HLE16 run on SrTaNO2 (P4mm, #99) finished: orientationally averaged electronic relative permittivity ε_r,∞ = 5.199, direction-averaged n(0) = 2.280
r2SCAN+rVV10 run on cubic Cu3VS4(100)/cubic MnSe(100) finished: shortest nearest-neighbor distance across the interface = 2.43 Å
r2SCAN with HSE06 band edges run on Na2UO2(P2O7) (Pna2_1, #33), Na vacancy defect, site 4a at 0.03 0.02 0, in the growth that favours it most (remark: further charges may be stable) finished: defect formation energy with E_F halfway between the VBM and CBM = 0.63 eV
SCAN run on YRuAu (Imma) finished: calculated bandgap = 0.00 eV
r2SCAN run on Mg6RhBi2 (P-62m, #189) finished: Rh 4d PDOS at E_F (states/eV/Rh atom) = 0.21, Bi 6s PDOS at E_F (states/eV/Bi atom) = 0.012, Bi 6p PDOS at E_F (states/eV/Bi atom) = 0.71
r2SCAN with HSE06 band edges run on ordered Sc0.125Al0.875N (Cm, #8), Tm replacing Sc finished: zero-phonon line energy E_ZPL for capture of an electron by the defect with charge +1 = 4.62 eV, lattice relaxation energy for electron capture by the +1 charge state = 0.65 eV, average phonon energy ⟨ħω⟩ for electron trapping at a defect of charge +1 = 71 meV, lower bound to the Huang-Rhys S factor for electron capture at a centre in charge state +1 = 9.2, classical CC-diagram barrier to nonradiative electron trapping by a defect of charge +1 = 6.01 eV, E_em (radiative e⁻ capture, initial charge +1) = 3.97 eV
r2SCAN+rVV10 run on TeSe2 (C2, #5) finished: energy above hull (E_hull) = 0.0 meV atom⁻¹, E_coh per atom = 2.65 eV/atom, D_calc = 5.48 g/cm^3, E_form (SOC) = -0.015 eV/atom
PBEsol run on Co3NiCu3 (Imm2) finished: mean atomic volume = 10.8 A^3/atom